{"compound": "orthorhombic Cr3BO6", "space_group": "No. 62", "system": "600 K", "method": "r2SCAN+U", "frequency below which heat is carried in 100 nm grains (50%) [cm-1]": 127, "frequency below which heat is carried in 100 nm grains (90%) [cm-1]": 245}
{"compound": "NdB3O6(10-1) grown on GaAs(100)", "method": "r2SCAN+rVV10 with HSE06 band edges", "remark": "4f levels left out", "valence offset (film less substrate) [eV]": -3.72, "conduction offset (film less substrate) [eV]": 2.42}
{"compound": "tetragonal CaMg4Pd2", "space_group": "No. 136", "system": "(001) surface, 6.6 Å slab", "method": "DFT (r2SCAN)", "work function [eV]": 3.7}
{"compound": "monoclinic Ba2PtAg", "space_group": "No. 11", "method": "DFT (r2SCAN)", "plasma frequency [eV]": 3.32, "rms Fermi velocity [×10⁵ m/s]": 5.01, "resistivity times mean free path [×10⁻¹⁶ Ω m²]": 23.7, "lowest plasma frequency [eV]": 3.00, "highest plasma frequency [eV]": 3.59, "resistivity times mean free path along best axis [×10⁻¹⁶ Ω m²]": 21.5}
{"compound": "cubic Ni4PtIn", "space_group": "No. 216", "method": "DFT (r2SCAN)", "remark": "metallic, and in good metals electrons carry most of the heat", "bulk over shear modulus": 2.93, "longitudinal sound speed [km/s]": 4.91, "transverse sound speed [km/s]": 2.38, "mean sound speed [km/s]": 2.67, "Debye temperature [K]": 341, "minimum lattice thermal conductivity [W/(m K)]": 0.99}
{"compound": "monoclinic Co8FeAg", "space_group": "No. 10", "system": "superlattice with 1/1 periodicity", "method": "DFT (r2SCAN)", "density of states within about 0.4 eV of the Fermi level [states/eV per atom]": 0.716, "spin polarisation near the Fermi level [%]": -63.87, "largest spin moment on one atom [μB]": 2.999}
{"compound": "monoclinic Ca4Ni3(CN)2C", "space_group": "No. 12", "method": "DFT (r2SCAN)", "elastic constant (C46) [GPa]": -1.2}
{"compound": "rhombohedral ordered Hg0.2Cd0.8S0.2Te0.8", "space_group": "No. 160", "system": "+0.8% equibiaxial strain in (0001)", "method": "MACE-MPA-0 (machine-learned potential)", "lowest optical phonon at the zone centre (negative if imaginary) [cm⁻¹]": 18.71}